Compound & Symmetry & Functional & Centroid of the occupied Rb p-projected density of states [eV] & Energy of the F p band bottom relative to the Rb p band top [eV] \\
\hline
Rb2LiScF6 & Fm-3m & DFT-r2SCAN & -6.35 & 3.82 \\